Within r2SCAN+rVV10 shifted to the HSE06 gap, BaAcAsTe (R3m, rhombohedral) is found to have a computed absorption threshold measured from the band-gap energy of 0.21 eV, an optical absorption edge at 10 μm⁻¹ (direct transitions only) of 1.95 eV, a direct optical absorption coefficient α at λ = 589 nm of 12 per μm and a η_max of an ideal 0.5 μm thick solar cell (direct transitions only) of 25.1 %.
TiFe2Pd8 (C2/m, monoclinic) was studied in r2SCAN+SOC, where its MAE/V equals 0.18 MJ/m³, its MAE equals 0.088 meV per magnetic atom, its anisotropy field equals 0.83 T, its dimensionless magnetic hardness (κ) equals 0.88, its upper limit of the energy product equals 57 kJ/m³ and its spin contribution to the magnetization equals 0.54 T.
amorphous SiO2–La2O3–Al2O3–TiO2 (70.6 mol% SiO2, 10.6 mol% La2O3, 7.1 mol% Al2O3, 11.8 mol% TiO2) was studied in r2SCAN+rVV10 (remark: a learned potential made the glass), where its mass density ρm equals 3.312 g cm⁻³, its modulus of elasticity equals 73.634 GPa, its ⟨CN_cation⟩ equals 4.742, its average bond distance equals 1.932 angstrom and its formation energy E_f equals -3.172 eV/atom.
Within DFT-r2SCAN, Bi6ZrO8(PO4)2 (C2, monoclinic) (remark: signs depend on the cell's orientation) is found to have a clamped-ion electro-optic coefficient r43 of 0.09 pm/V, a clamped-ion electro-optic coefficient r61 of 0.17 pm/V, a clamped-ion electro-optic coefficient r32 of 0.09 pm/V, a clamped-ion electro-optic coefficient r12 of 0.18 pm/V, a clamped-ion electro-optic coefficient r22 of 0.26 pm/V and a clamped-ion electro-optic coefficient r52 of -0.01 pm/V.
TaPtS3Se (P3m1) was studied in DFT-HSE06 (remark: doubtful: it includes the strain energy of another functional's geometry), where its E_f equals -0.72 eV/atom.
Within r2SCAN+rVV10, BaSr2Po3 (P-3m1, trigonal) is found to have an average Bader volume of Ba of 29.9 Å³, an average Bader volume of Sr of 21.6 Å³ and an average Bader volume of Po of 58.6 Å³.
Within r2SCAN with HSE06's shift, amorphous Ge24Te14Se62 (at.%) (remark: a learned potential made the glass; this method failed a lab check: Tauc gap, between like materials) is found to have a computed Eg (Tauc) of 1.530 eV.
Ba2ZnMoO6 (Fm-3m) was studied in DFT-r2SCAN, where its stiffness coefficient c11 equals 191 GPa, its stiffness coefficient c12 equals 116 GPa and its stiffness coefficient c44 equals 88.8 GPa.
Within DFT-r2SCAN, MgMnGe (P4/nmm, tetragonal) is found to have a logarithmic volume derivative of the magnetic moment of 0.63 and a bulk modulus under hydrostatic loading of 67.2 GPa.
C8H8Cl2CuNO2 (P-1, triclinic) was studied in DFT-HSE06, where its computed bandgap energy equals 2.74 eV.
Eu6UO12 (R-3, rhombohedral) was studied in DFT-r2SCAN, where its E_f equals -3.29 eV/atom.
Pm-3m ScPt(110) on Pnma ScAlO3(110) was studied in r2SCAN+rVV10 with HSE06 band edges (remark: this method failed a lab check: a barrier's change between two metals on one substrate), where its n-SBH equals 1.72 eV and its p-SBH equals 4.81 eV.
Ta2Ti2GeSi (P4mm, tetragonal) was studied in DFT-PBEsol, where its density of states within about 0.2 eV of the Fermi energy equals 0.562 states/eV per atom.
Within DFT-r2SCAN, Cu3SbS4 (Pmn2_1, orthorhombic) is found to have a DOS(EF) of 0.034 per eV per atom.
Within r2SCAN+rVV10, C20H28S4 (P-1) is found to have an E above hull of 110 meV/atom, a cohesive energy of the solid of 4.52 eV/atom and a mass per unit volume of 1.38 g cm⁻³.
Within DFT-r2SCAN, NaEuO2 (C2/c, monoclinic) is found to have a 5d-projected local density of states at the Fermi level per eV per europium atom of 0.002, a 4f-projected local density of states at the Fermi level per eV per europium atom of 0.19 and a 2p-projected local density of states at the Fermi level per eV per oxygen atom of 0.017.
Within DFT-r2SCAN, SrScPuO6 (P-31c, trigonal) is found to have a m*_DOS (electrons) of 13 m₀, an effective density of states in the conduction band at room temperature of 1.2e+21 cm⁻³, an energy of the next same-spin conduction band above the lowest conduction band of 0.00 eV, a ΔE from CBM to opposite-spin CBM of 0.15 eV, a hole effective mass mh* of 3.9 m₀ and a density of states effective mass of holes of 2.5 m₀.
Within DFT-r2SCAN, HfTaAg (P4/nmm, tetragonal) is found to have a computed Eg^SOC of 0.00 eV.
CsRb3Br4 (Cmmm, orthorhombic) was studied in r2SCAN+rVV10, where its E(VB) − E(VB−1) equals 0.00 eV.
Within r2SCAN+rVV10, CuHg2GaS4 (I-4, tetragonal) is found to have a LTC in the direction of easiest heat flow at room temperature from the phonon Boltzmann equation at the r2SCAN level of 0.92 W/mK.
Within r2SCAN+rVV10, cubic TaN(100)/rhombohedral RbSmSe2(10-14) is found to have a d_min (film–substrate) of 2.43 angstrom and an interface dipole barrier of 0.31 eV.
Within r2SCAN+U, FeGaTeO6 (P-31c, trigonal) is found to have a highest phonon frequency ω_max of 741 cm-1, a mean phonon frequency of 400 cm-1, a Debye characteristic temperature from the first moment of the phonon spectrum of 767 K, a width of the largest phonon bandgap of 30 cm-1, a phonon zero-point energy EZP of 74.4 meV/atom and a cv at 298 K of 0.466 J/g·K.
FeAs4 (C222_1, orthorhombic) was studied in DFT-r2SCAN, where its average Bader volume of Fe equals 11.4 Å³ and its average Bader volume of As equals 19.1 Å³.
Within HSE06+SOC, n-type conduction in köttigite (Zn3(AsO4)2·8H2O) is found to have a highest power factor normalised by the relaxation time at room temperature of 2.8 ×10¹⁰ W/(m K² s), a highest power factor normalised by the relaxation time at 600 K of 7.6 ×10¹⁰ W/(m K² s) and a highest power factor normalised by the relaxation time at 900 K of 14 ×10¹⁰ W/(m K² s).
HfRh5Ni2 (I4/mmm, tetragonal) was studied in PET-OMat-S (machine-learned potential), where its Voigt–Reuss–Hill shear modulus equals 98.59 GPa, its modulus of elasticity (Hill average) equals 255.9 GPa, its single-crystal elastic constant C11 equals 308.2 GPa, its single-crystal elastic constant C12 equals 160.1 GPa, its single-crystal elastic constant C13 equals 171.3 GPa and its single-crystal elastic constant C33 equals 279.2 GPa.
Within r2SCAN+rVV10, Y2InSe (R-3m) is found to have a 4d-projected local density of states at the Fermi level per eV per yttrium atom of 0.64, a 5s-projected local density of states at the Fermi level per eV per indium atom of 0.008, a 5p-projected local density of states at the Fermi level per eV per indium atom of 0.29 and a 4p-projected local density of states at the Fermi level per eV per selenium atom of 0.036.
CrRh3 (P6_3/mmc, hexagonal) was studied in DFT-r2SCAN, where its E_f equals -0.13 eV/atom.
Within DFT-HSE06, BaSrPuN3 (C2/c, monoclinic) is found to have a computed bandgap energy of 1.14 eV.
Within WC, FeNbGe2 (Pmmn, orthorhombic) (spins up-down-up-down) is found to have a computed bandgap energy of 0.00 eV.
Within AMSET in r2SCAN with spin-orbit coupling, alpha-silver gallium oxide (temperature: 300, carriers: electrons, doping: 19) is found to have an electron mobility at room temperature (AMSET) of 200 cm²/Vs, a S (AMSET, ne = 10¹⁹ cm⁻³, T = 300 K) of -161 uV/K and a peak n-type thermoelectric power factor S²σ at room temperature from AMSET of 5.0 μW/(cm K²).
La4Cu4O9 (Pm, monoclinic) was studied in r2SCAN+U, where its E_f equals -2.47 eV/atom.
Within DFT-HSE06, a (100) thin film of Sc6CN2 (about 14 Å thick (on the ordered crystal's own axes), with Ga for the outermost Sc) is found to have a computed bandgap energy of 0.00 eV.